With DFT (r2SCAN), we obtain for Cs2RaAm2O7 (I4/mmm) a main component V_zz of the EFG tensor at Cs of 2.45 ×10²¹ V/m², a (V_xx − V_yy)/V_zz at the Cs site of 0.00, a modulus of the cesium nuclear quadrupole coupling e²Qq/h of 0.203 MHz, a Cs NQR frequency ν_NQR (highest line) of 0.044 MHz, a main component V_zz of the EFG tensor at Ra of -6.10 ×10²¹ V/m² and a (V_xx − V_yy)/V_zz at the Ra site of 0.00.

Calculations on In3AlGa2P3Sb3 (P31c) with PET-MAD-S 1.6 (machine-learned potential) yield a formation energy of -0.30 eV atom⁻¹.

Calculations on Ca2Si9B36C (Cm) (at 300 K) with DFT (r2SCAN) yield a frequency ω at which the normalized cumulative κ_L reaches 50% of 104 cm⁻¹ and a frequency ω at which the normalized cumulative κ_L reaches 90% of 160 cm⁻¹.

With BLYP, we obtain for Sr2MgIn3 (Cm) an average DOS within approximately ±0.2 eV of the Fermi level of 0.420 states/eV per atom.

Calculations on SrYAuTeSe2 (Cmcm) with r2SCAN+rVV10 yield an Y 4d PDOS per atom integrated over occupied states of 1.9, an Au 5d PDOS per atom integrated over occupied states of 9.7, a barycentre of the filled part of the Au 5d band referenced to the valence band edge E_v of -4.45 eV, a Te 5s PDOS per atom integrated over occupied states of 1.8, a barycentre of the filled part of the Te 5s band referenced to the valence band edge E_v of -11.48 eV and a Te 5p PDOS per atom integrated over occupied states of 4.8.

With r2SCAN with HSE06's shift, we obtain for melt-quenched amorphous SiNH (atomic ratio Si:N:H = 69:16:15, 2.211 g/cm3) (remark: a learned potential made the glass; this method failed a lab check: refractive index) a refractive index n at λ = 633 nm of 3.594.

With r2SCAN with HSE06 band edges, we obtain for substitutional Li on the Na site (Li(Na)) in sodium arsenide (P6_3/mmc) (Wyckoff site 2b, x = 0, y = 0, z = 0.25, growth conditions minimizing the defect formation energy) an E_f(q = 0, E_F = E_VBM) of 0.13 eV.

Calculations on F-43m InP(110) on P63/mmc BN(0001) with r2SCAN+rVV10 yield a work per unit area to separate the interface into two free surfaces of 0.248 J/m2, a shortest interatomic distance across the interface of 3.40 Å and an interfacial dipole energy of 0.287 eV.

With DFT (r2SCAN), we obtain for Th2SbON (I-4m2) an electron effective mass in the ab plane of 0.53 mₑ and a conduction-band effective mass along c of 1.4 mₑ.

Calculations on the (110) Ti5Ru4Rh surface (P4/mmm) (film thickness 4.3 Å) with DFT (r2SCAN) yield an average distance from each atom to its closest neighbor of 2.492 Å, a vertical distance between the film's topmost and bottommost nuclei of 2.113 Å and a shortest nearest-neighbor distance of 2.472 Å.

With DFT (r2SCAN), we obtain for HfTiSi (I4/mmm) an average DOS within approximately ±0.2 eV of the Fermi level of 0.828 states/eV per atom.

Calculations on Ti4Mn3Fe (Im-3m) with DFT (r2SCAN) yield a maximum local moment m_max of 2.15 μ_B, a magnetisation μ_0M of 0.35 T and a spin polarization ratio at the Fermi energy (absolute value) of 58 %.

Calculations on LaMg4Sn2 (P4_2/mnm) with DFT (r2SCAN) yield a La 5d partial density of states at the Fermi level per eV per La atom of 0.80, a La 4f partial density of states at the Fermi level per eV per La atom of 0.094, a Sn 5s partial density of states at the Fermi level per eV per Sn atom of 0.021 and a Sn 5p partial density of states at the Fermi level per eV per Sn atom of 0.16.

Calculations on CrV2Te6 (C2/m) with r2SCAN+rVV10 yield a V 3d PDOS per atom integrated over occupied states of 3.9, a centroid of the occupied V 3d PDOS (E_F = 0) of -1.74 eV, a Cr 3d PDOS per atom integrated over occupied states of 5.0, a centroid of the occupied Cr 3d PDOS (E_F = 0) of -1.80 eV, a Te 5s PDOS per atom integrated over occupied states of 1.9 and a centroid of the occupied Te 5s PDOS (E_F = 0) of -10.98 eV.

With the study of adsorption in HSE06 (starting from r2SCAN's structures), we obtain for the (001) Sc3SiSb surface (P4/nmm) an O adsorption energy (HSE06) of -0.11 eV.

With r2SCAN+rVV10, we obtain for C6H4Cu2N2S2 (Ama2) a conduction-band effective mass along c of 0.87 mₑ, an electron effective mass along a of 2.3 mₑ and an electron effective mass along b of 2.7 mₑ.

With DFT (r2SCAN), we obtain for cesium tellurate (Pnma) a compression modulus of 21 GPa.

Calculations on Mg2Pd2Zn15 (R-3m) with DFT (r2SCAN) yield a main component V_zz of the EFG tensor at Mg of -0.47 ×10²¹ V/m², a (V_xx − V_yy)/V_zz at the Mg site of 0.00, a modulus of the magnesium nuclear quadrupole coupling e²Qq/h of 2.24 MHz, a Mg NQR frequency ν_NQR (highest line) of 0.672 MHz, a main component V_zz of the EFG tensor at Pd of 0.57 ×10²¹ V/m² and a (V_xx − V_yy)/V_zz at the Pd site of 0.00.

With hybrid DFT (HSE06), we obtain for the (110) tellurium dioxide surface (Ima2) (O termination above Te, from the bulk band edges) a surface ionization energy of 6.92 eV.

Calculations on HfCo2Cu (P4/mmm) (using the HfRh2Cu cell parameters) with optPBE-vdW yield an average DOS within approximately ±0.2 eV of the Fermi level of 0.909 states/eV per atom, an average electron speed at the Fermi level of 1.770 10⁵ m/s, a near-E_F spin polarization of -86.03 % and a maximum site-projected spin moment of 0.569 μ_B.

With DFT (r2SCAN), we obtain for Ca2Pd2In (C2/c) a SC transition temperature (mu star = 0.10) of 0.00 K and a SC transition temperature (mu star = 0.16) of 0.00 K.

With hybrid DFT (HSE06), we obtain for a S-site vacancy (V(S)) in Ge2P2S6 (Pc) (2a site at (0.97, 0.23, 0.55)) (remark: further charges may be stable) an E(2+/+) - E_VBM of 0.20 eV, an E_CBM - E(2+/+) of 2.69 eV, an E(+/0) - E_VBM of 0.22 eV, an E_CBM - E(+/0) of 2.67 eV, an E(0/-) - E_VBM of 2.44 eV and an E_CBM - E(0/-) of 0.45 eV.

With DFT (r2SCAN), we obtain for Sr2Au3Ge (Pmm2) an imaginary part of the interband dielectric function at 3 eV of 6.0 and an imaginary part of the interband dielectric function at 5 eV of 5.1.

Calculations on PuRhHg (Cmcm) with DFT (r2SCAN) yield a net spin moment of 0.00 μB per atom.